When K2ZnSiTe4 [I-42m] is calculated with r²SCAN, the magnetic moment is 0.00 μB/formula unit.
We ran LDA on IrCo [Fddd] (remark: another spin order may be lower) and found that its net magnetic moment is 0.78 μB/formula unit.
We ran GGA-PBE on TiNb3Ni12 [Pmm2] and found that its total magnetic moment is 0.00 μB/formula unit.
We ran r²SCAN on TlMo2O5 [C2/m] and found that its magnetic moment is 0.00 μB/formula unit.
We ran HSE on alpha-lithium iridate and found that its net magnetic moment is 1.00 μB per formula unit.
When LaFe3O4 [Pm-3n] is calculated with PBEsol+SOC (remark: another spin order may be lower), the M_tot per f.u. is 9.24 μ_B.
When Ti2Ta5Ga3C4 [Pmma] is calculated with GGA-PBEsol, the M_tot per f.u. is 0.00 μ_B.
We ran r²SCAN on Mo2CoBe3 [P63/mmc] and found that its net magnetic moment is 0.00 μB per formula unit.
When BeCr2O7 [I-4] is calculated with r2SCAN+U, the M_tot per f.u. is 0.00 μ_B.
When KAlTe2 [C2/c] is calculated with HSEsol, the magnetic moment is 0.00 μB per formula unit.
When Cr2SbO3(BO3) [R3] is calculated with r²SCAN, the magnetic moment is 0.00 μB/formula unit.
We ran r²SCAN on ThAlGeSi [Cmcm] and found that its total magnetization is 0.00 μB per formula unit.
We ran GGA-PBEsol on TiVO4 [C2/m] and found that its total spin moment is 1.00 μB per formula unit.
We ran HSE12s on Pt2NiGa [P4/mmm] (remark: doubtful: the run may have ended in a false, metastable or unconverged electronic or spin state) and found that its total magnetization is 1.70 μB per formula unit.
When RbLiSiF6 [P312] is calculated with r²SCAN, the total magnetic moment per formula unit is 0.00 μB.
We ran r²SCAN on CaZr2Ir2 [P4/mbm] and found that its total magnetic moment is 0.00 μB/formula unit.
We ran r2SCAN+rVV10 on Cs2KNp3S8 [R3m] and found that its magnetic moment per formula unit is 8.00 μB.
When Co4Ru2OsGa5 [P4/mmm] is calculated with r²SCAN, the magnetic moment is 0.08 μB per formula unit.
When Au3Bi5Sb [P31m] is calculated with r2SCAN+D4, the total spin moment is 0.00 μB/formula unit.
We ran GGA-PBEsol on MnFe5Pt2Ni8 [P1] (remark: another spin order may be lower) and found that its total magnetization is 22.13 μB per formula unit.
We ran r2SCAN+rVV10 on Hg3Te2Br2 [I213] and found that its magnetic moment per formula unit is 0.00 μB.
We ran r²SCAN on KTiF2BrCl [I4/mmm] (remark: another spin order may be lower) and found that its net moment is 1.00 μB/formula unit.
When Ta3RhC2 [P63/mmc] is calculated with r²SCAN, the magnetic moment is 0.00 μB/formula unit.
When TiTc2O6 [P-31m] is calculated with r2SCAN+U, the total magnetization is 0.00 μB per formula unit.